Simulation summary

Crystal; Space group; Method; Relative change in cell parameter a (%) for a relative volume change of 1%; Relative change in lattice constant b (%) for a volume expansion of 1%; Δc/c (%) per 1% ΔV/V
P2S6Sr2; P21/c, no. 14; r²SCAN; 0.43; 0.35; 0.26